[GGA-PBEsol] halite (NaCl): volume of the conventional unit cell (8 atoms) = 176.2 Å³, volume per atom = 22.03 Å³
[HSE] Y6InBiO2 (Fm-3m): unit-cell volume (40 atoms) = 872.4 Å³
[GGA-PBEsol] wurtzite InN: volume of the conventional unit cell = 61.59 Å³, number of formula units Z = 2
[r²SCAN] Al₄AsSb₃ (I4̄2m, #121): unit-cell volume = 443.8 Å³, number of formula units Z = 2, volume per atom = 27.74 Å³
[r²SCAN] SnGe₂ (I4₁/amd, #141): cell volume (Z = 4) = 321.7 Å³, volume per atom = 26.81 Å³
[GGA-PBEsol] In₂SbSe (R3̄m, #166): conventional cell volume (hexagonal axes, Z = 3) = 310.2 Å³, volume per atom = 25.85 Å³
[r²SCAN] Ca2PdCu3As4 (P-4m2): unit cell volume (10 atoms) = 179.7 Å³
[r²SCAN] Ni₅RhCu₂ (Immm, #71): conventional cell volume = 179.8 Å³, number of atoms in the cell = 16
[GGA-PBE] NaLaAsI (P4/mmm): unit cell volume = 126.6 Å³, number of formula units Z = 1
[Stillinger-Weber (force field)] ZnHg₃S₃Se (R3m, #160): unit-cell volume (hexagonal axes, 24 atoms) = 583.5 Å³
[r²SCAN] La₂Si₂O (Pmmn, #59): unit cell volume = 227.9 Å³, number of formula units Z = 2
[PET-OMat-S (machine-learned potential)] TiRuO₄ (Cmmm, #65): unit cell volume = 129.7 Å³, number of formula units Z = 2
[r²SCAN] Nb₂As (Pnma, #62): cell volume V = 204.2 Å³, number of atoms in the cell = 12
[PET-OMAD-S (machine-learned potential)] rh-In₂O₃: volume of the unit cell (hexagonal axes) = 383.5 Å³, number of atoms in the cell = 30
[WC] Nb6AlSiC4 (P-6m2): unit cell volume (Z = 1) = 157.1 Å³
[GGA-PBEsol] Ga2AlP2As (Cm): unit cell volume (12 atoms) = 252.5 Å³
[GGA-PBEsol] La2Cu2GeSn (P-6m2): volume of the unit cell (6 atoms) = 136.2 Å³
[SevenNet-l3i5+D3(BJ) (machine-learned potential)] HfCl₄ (P2/c, #13): unit cell volume (Z = 2) = 273.0 Å³, volume per atom = 27.30 Å³
[r2SCAN+rVV10] ordered ZnSe₀.₂S₀.₈ (I4̄m2, #119): unit cell volume = 399.8 Å³, number of atoms in the cell = 20, volume per atom = 19.99 Å³
[MACE-MPA-0 (machine-learned potential)] Ti₂RhC (P6₃/mmc, #194): volume of the conventional unit cell (Z = 2) = 102.1 Å³, volume per atom = 12.76 Å³
[GGA-PBE] ordered Mg₀.₅Zn₀.₅O (P3m1, #156): unit cell volume = 49.07 Å³, number of atoms in the cell = 4, volume per atom = 12.27 Å³
[r²SCAN] Ta₂Zn₄N (I4₁22, #98): volume of the conventional unit cell = 761.6 Å³, number of atoms in the cell = 56
[GGA-PBEsol] Pt2GeSi (Pmn21): unit-cell volume = 124.3 Å³, number of atoms in the cell = 8
[r²SCAN] Fe₂BC (Amm2, #38): unit-cell volume = 66.59 Å³, number of formula units Z = 2
[r2SCAN+D3(BJ)+SOC] ZrSc5Ru2Pt4 (I4/mmm): volume of the unit cell = 409.6 Å³, number of formula units Z = 2
[r²SCAN] Ag2FeSnS4 (I-42m): conventional cell volume (Z = 2) = 365.6 Å³
[r2SCAN+rVV10] Bi15MoAs8S12 (P3m1): unit cell volume (Z = 1) = 937.1 Å³
[optB88-vdW] ScRuZn2 (I4/mmm): unit cell volume = 123.0 Å³, number of atoms in the cell = 8
[r2SCAN+rVV10] Ag₄Co₃IrTe₈ (R3̄m, #166): volume of the unit cell (hexagonal axes) = 1211 Å³, number of atoms in the cell = 48
[MEAM (force field)] MnFe₃ (P6̄m2, #187): unit cell volume (4 atoms) = 47.60 Å³
[r2SCAN+rVV10] MgCd₃SSe₃ (P3m1, #156): unit-cell volume (8 atoms) = 216.2 Å³, volume per atom = 27.02 Å³
[SevenNet-l3i5 (machine-learned potential)] M'-YTaO₄ (P2/c, #13): unit cell volume (Z = 2) = 152.4 Å³